formula, space group, system, theory, remark, trap level E_t − E_v (-/+) [eV], trap depth E_c − E_t (-/+) [eV], trap level E_t − E_v (2-/-) [eV], trap depth E_c − E_t (2-/-) [eV], trap level E_t − E_v (3-/2-) [eV], trap depth E_c − E_t (3-/2-) [eV]
GaAl₃Sb₄, P4̄3m, Al vacancy defect (VAl), HSE, further charges may be stable, 0.42, 0.71, 0.62, 0.50, 0.81, 0.31